Crystal; Space group; Method; Result
In2Sn2BiSb; Pm; PBEsol; unit cell volume (6 atoms) 173.0 Å³
Ag2ZnGeTe4; I-4; r²SCAN; volume of the conventional unit cell (16 atoms) 488.6 Å³